Formula; Symmetry; System; Theory; Remark; Surface energy [J/m2]
KBeAs (potassium beryllium arsenide); P6_3/mmc; (11-24) surface plane; r2SCAN+rVV10; -; 0.7
Sc2V5Co6Sn2Sb5; I-4m2; (001) surface; r2SCAN; -; 0.6
(111)-oriented Ta3O6N surface; Cc; -; r2SCAN+rVV10; -; 1.4
Li2Ti6O13; C2/m; (110) surface, ending in O over O and TiO; r2SCAN; -; 0.7
Ba6Sn2NH; Fm-3m; (111) surface; r2SCAN; -; 0.5
Sc-Rh-In-Ga compound Sc4RhInGa2; R-3m; (10-10) surface plane, 5.5 Å film; PBEsol; doubtful: this method may have relaxed the cell to another structure than the given one; 1.4
LiPd3Si2; Imm2; (001) surface; r2SCAN; -; 1.3
TbScSe2 (terbium scandium selenide); R-3m; (01-15) surface plane; r2SCAN; -; 0.7